{"formula": "orthorhombic Ga2Al3P2As3", "sg": "Imm2, orthorhombic", "xc": "HSE06+D3(BJ)", "calculated bandgap energy [eV]": 2.01}
{"formula": "cubic SrGeO3", "sg": "Pm-3m, cubic", "xc": "a calculation of effective masses (r2SCAN on HSE06's structure, without spin-orbit coupling)", "average hole effective mass (r2SCAN) [m_0]": 1.71, "electron effective mass for density of states calculations [m_0]": 0.19, "m*e along the lightest axis [m_0]": 0.19, "electron effective mass in the heaviest direction [m_0]": 0.19, "energy of the next band above the CBM at the same k-point, relative to the CBM [eV]": 5.00, "hole density-of-states effective mass [m_0]": 4.73}
{"formula": "trigonal InGaSe2", "sg": "P-3m1, trigonal", "case": "ultrathin sheet, 1-layer-thick film", "xc": "HSE06@PBE", "remark": "doubtful", "surface electron affinity χ [eV]": 4.15}
{"formula": "tetragonal Ca2SnGeF8", "sg": "P4mm, tetragonal", "xc": "rVV10", "calculated direct band gap [eV]": 3.753}
{"formula": "BaPt2P4", "sg": "I4/mmm", "xc": "DFT (r2SCAN)", "net magnetic moment μ [μB per atom]": 0.00}
{"formula": "CdBrI", "case": "ultrathin sheet, biaxially strained in plane by +0.8%", "xc": "DFT (PBE)", "lowest ω_opt(Γ) (< 0 if imaginary) [cm^-1]": 54.37}
{"formula": "Zn3GaAlO6", "sg": "R3m", "xc": "DFT (PBEsol)", "harmonic average of the effective mass of holes over crystal directions [m_0]": 1.066}
{"formula": "KB2O3F", "sg": "P-3", "xc": "DFT (r2SCAN)", "crystallographic density Dx [g/cm³]": 2.64, "energy above the lowest-energy combination of other phases [meV/atom]": 15, "E_coh [eV/atom]": 5.95}
{"formula": "SrPtAs", "sg": "P63/mmc", "case": "-3.6% uniaxial strain along [1-100]", "xc": "DFT (PBE)", "lowest ω_opt(Γ) (< 0 if imaginary) [cm^-1]": 45.53}
{"formula": "rhombohedral Li4MgSeS2", "sg": "R-3m, rhombohedral", "case": "temperature: 300, bands: hse06, carriers: holes, doping: 19", "xc": "AMSET (r2SCAN's bands fitted to HSE06's, with spin-orbit coupling)", "POP share of the total hole scattering rate at 300 K (pure crystal) [%]": 83, "1/τ_POP (holes, pure crystal, 300 K) [per ps]": 83.5, "p-type Seebeck coefficient S (10¹⁹ cm⁻³, 300 K, AMSET) [μV/K]": 288}
{"formula": "TeSeO4", "sg": "P21", "xc": "a learned potential, harmonic, on a structure that the potential relaxed and DFT didn't", "MLIP-predicted lowest ω_opt(Γ) (< 0 if imaginary) [cm^-1]": 49, "maximum phonon frequency at Γ from a machine-learned interatomic potential (no NAC) [cm^-1]": 958, "minimum phonon frequency over cell-doubling q-points with a machine-learned interatomic potential (negative values denote imaginary frequencies) [cm^-1]": 19, "maximum phonon frequency (machine-learning potential) [cm^-1]": 1326}
{"formula": "cubic YP", "sg": "Fm-3m, cubic", "xc": "DFT (r2SCAN)", "remark": "doubtful", "electron-phonon coupling constant λ": 0.087, "conduction-electron mean free path at 300 K [nm]": 33.05}
{"formula": "cubic Au3VTe4", "sg": "P-43m, cubic", "xc": "hybrid DFT (HSE06)", "calculated bandgap energy [eV]": 1.01}
{"formula": "BaZnBi2", "sg": "I4/mmm", "xc": "r2SCAN+rVV10", "solar-weighted absorptance of a planar surface [%]": 51, "plasmonic quality factor −ε1/ε2 at 633 nm": 0.00, "spectral reflectance at 633 nm [%]": 37}
{"formula": "tetragonal Ti2In", "sg": "I4/mmm, tetragonal", "xc": "DFT (PBEsol)", "remark": "without LO-TO splitting", "ω_max(Γ) [cm^-1]": 236}
{"formula": "cubic Cs2AuSbCl6", "sg": "Fm-3m, cubic", "xc": "hybrid DFT (HSE06)", "calculated smallest direct gap [eV]": 2.28}